DFT results

Crystal  Functional  Remark  Interfacial binding energy (E_b) [meV/Å²]  Separation between the two sheets [angstrom]  Interfacial dipole shift [eV]
2D heterostructure Mo0.25W0.75Te2/PtSe2  r2SCAN+rVV10  -  16.22  3.666  -0.198
2D heterostructure WSSe/ZrSe2  r2SCAN+rVV10  -  15.86  3.466  -0.115
2D heterostructure BiOBr/PtTeS  r2SCAN+rVV10  -  12.6  3.39  -0.121
2D heterostructure MoSeTe/ZrS2  r2SCAN+rVV10  unreliable, as it has next to no gap  16.19  3.552  -0.464
2D heterostructure PtSeS/In2Se3-tet  r2SCAN+rVV10  -  13.09  3.388  0.12
Mo0.75W0.25Se2 on ZrSSe  r2SCAN+rVV10  -  15.70  3.474  -0.095
2D heterostructure GeI2/HgI2  r2SCAN+rVV10  -  8.54  3.75  -0.0470
2D heterostructure WTeS/MoTeSe  r2SCAN+rVV10  -  17.66  3.424  0.034